DFT results

fluorite-type strontium chloride [Fm-3m]; HSE06+D3; NAC-corrected ω_max at Γ: 235 cm⁻¹; LO(Γ) frequency: 235 cm⁻¹; vs expt.: zone-centre LO phonon 243 cm⁻¹ (fluorite)
zircon-type ytterbium phosphate; DFT (PBEsol) (remark: the same as without the splitting, since it is a metal in PBEsol); NAC-corrected ω_max at Γ: 1030 cm⁻¹